{"formula": "BaSrCaFeO5", "sg": "Imm2", "xc": "MVS", "remark": "doubtful; another spin order may be lower", "magnetic moment [μB per formula unit]": 4.00}
{"formula": "FeCoNi2", "sg": "P-3m1", "xc": "DFT-PBEsol", "remark": "another spin order may be lower", "net magnetisation per formula unit [Bohr magnetons]": 5.39}